DFT results

SOGGA11 predicts that PtCuAl2 (P-6m2) has a volume of the unit cell (4 atoms) of 59.61 Å³ and a volume per atom of 14.90 Å³.

PET-OMat-S (machine-learned potential) gives intermetallic RhCu5 (P4/mmm) a volume of the unit cell of 73.62 Å³ and a number of atoms in the cell of 6.

r²SCAN predicts that CaRu6P4 (calcium ruthenium phosphide) (P-6m2) has a volume of the unit cell (Z = 1) of 153.1 Å³.

r²SCANh predicts that MgWO4 (C2) has a volume of the unit cell of 302.9 Å³ and a number of atoms in the cell of 24.

PET-OMat-S (machine-learned potential) gives intermetallic MnLi3 (P4/mmm) a volume of the unit cell of 66.43 Å³ and a number of atoms in the cell of 4.

MACE-MPA-0 (machine-learned potential) gives CdZnSe2 (Cm) a volume of the unit cell (16 atoms) of 429.7 Å³.

r²SCAN predicts that intermetallic YNiAl5 (Cmcm) has a volume of the unit cell of 517.7 Å³ and a number of formula units Z of 4.

PBEsol predicts that intermetallic Zr2AgZn6 (P6/mmm) has a volume of the unit cell (9 atoms) of 143.7 Å³.

PBEsol gives intermetallic YNiAl2 (Cmcm) a volume of the unit cell of 277.6 Å³, a number of formula units Z of 4 and a volume per atom of 17.35 Å³.

r²SCAN predicts that RbKNaP (rubidium potassium sodium phosphide) (P63mc) has a volume of the unit cell (Z = 2) of 257.4 Å³.

r²SCAN predicts that CaIn2Te4 (calcium indium telluride) (I4/m) has a volume of the unit cell (Z = 2) of 530.1 Å³.

BLYP predicts that GaAl2As3 (gallium aluminum arsenide) (P3m1) has a volume of the unit cell of 150.2 Å³, a number of formula units Z of 1 and a volume per atom of 25.04 Å³.

r²SCAN predicts that Sc5InN5 (scandium indium nitride) (P4/mmm) has a volume of the unit cell of 141.3 Å³, a number of atoms in the cell of 11 and a volume per atom of 12.85 Å³.

PET-OMat-S (machine-learned potential) predicts that La (Im-3m) has a volume of the unit cell (2 atoms) of 77.05 Å³.

vdW-DF3-opt2 predicts that PdS6Cl2 (Cmce) has a volume of the unit cell of 816.5 Å³ and a number of formula units Z of 4.

r²SCANh gives LiAg23(PO4)8 (I-4) a volume of the unit cell (Z = 2) of 1720 Å³.

r²SCAN gives TlSbB2O6 (Ama2) a volume of the unit cell (40 atoms) of 524.8 Å³.

SevenNet-l3i5 (machine-learned potential) predicts that magnesium metavanadate (C2/c) has a volume of the unit cell (36 atoms) of 517.0 Å³.

PBEsol predicts that B2NP (P-4m2) has a volume of the unit cell of 34.77 Å³ and a number of atoms in the cell of 4.

HSE06+D3 predicts that rutile-type iridium oxide has a volume of the unit cell of 62.40 Å³ and a number of formula units Z of 2.

PBEsol predicts that scandium aluminate (Pm-3m) has a volume of the unit cell of 47.10 Å³ and a number of formula units Z of 1.

r²SCAN+rVV10 predicts that Sr2CuSi (strontium copper silicide) (P63/mmc) has a volume of the unit cell (Z = 2) of 249.8 Å³.

PBE+U predicts that K2Ni2Ta4O13 (potassium nickel tantalum oxide) (C2/m) has a volume of the unit cell of 590.1 Å³ and a number of formula units Z of 2.

r²SCAN+D3(BJ) gives AuTeI (P21/c) a volume of the unit cell of 395.9 Å³ and a number of atoms in the cell of 12.